vdW-DF-cx predicts that a neutral Ta monovacancy in TaSi3C4 (Amm2, no. 38) (32-atom supercell, elemental reference states) (remark: doubtful: it includes the strain energy of another functional's geometry) has a formation enthalpy of 2.80 eV.
HSE06 + SOC predicts that holes in SrTiSiO5 (C2/c) has a thermopower S with 1e+18 carriers/cm³ at 600 K of 802 uV/K, a thermopower S with 1e+19 carriers/cm³ at 600 K of 604 uV/K, a thermopower S with 1e+20 carriers/cm³ at 600 K of 406 uV/K and a thermopower S with 1e+21 carriers/cm³ at 600 K of 216 uV/K.
r2SCAN+rVV10 predicts that CrTe2F (R-3m, no. 166) has a net magnetization of 0.74 Bohr magnetons per atom.
r2SCAN+rVV10 gives a (10-13)-oriented CsCu3S2 surface (P-3m1, no. 164) (half a layer of CsCu2 termination above S, from the bulk band edges) an E_vac − E_VBM of 4.52 eV.